DFT results

According to phonons at Γ and the response to a field (r²SCAN), Ba3Ir(CN)3 [P63/m, No. 176] has an AMSET input static dielectric constant ε_0 of 13.4 and an effective polar optical phonon energy ħω_po of 27 meV.
At the phonons at Γ and the response to a field (r²SCAN+rVV10) level, Mg2TeSe [R3m, No. 160] shows an AMSET input static dielectric constant ε_0 of 7.1 and an effective polar optical phonon energy ħω_po of 39 meV.
At the phonons at Γ and the response to a field (r²SCAN) level, Be2SnGeAs4 [I-4, No. 82] shows an AMSET input static dielectric constant ε_0 of 12.8 and an effective polar optical phonon energy ħω_po of 31 meV.